{"formula": "Mg-Zn compound Mg2Zn", "sg": "#62", "xc": "r²SCAN", "Zn 3d PDOS at EF (states/eV/Zn atom)": 0.005}
{"formula": "Y-Cu-Sn compound YCuSn", "sg": "#186", "xc": "MS2", "electronic density of states near the Fermi level (within about 0.2 eV) [states/eV per atom]": 0.158}
{"formula": "CdTe(001) with a CoSi2 overlayer", "xc": "r²SCAN", "interface energy [J/m²]": 1.38}
{"formula": "Hf-Rh-Al compound Hf2Rh5Al", "sg": "#55", "xc": "r²SCAN", "Hf 5d electron count per atom (filled states)": 2.8, "occupied Hf 5d band center relative to the Fermi level [eV]": -3.11, "Rh 4d electron count per atom (filled states)": 8.3, "occupied Rh 4d band center relative to the Fermi level [eV]": -2.64, "Al 3p electron count per atom (filled states)": 2.2, "occupied Al 3p band center relative to the Fermi level [eV]": -3.33}